First-principles data

HSE run on cubic Co2ZnSe4 in Fd-3m finished: theoretical least direct gap = 1.80 eV, theoretical band gap with spin-orbit coupling = 0.91 eV, theoretical least direct gap with spin-orbit coupling = 1.65 eV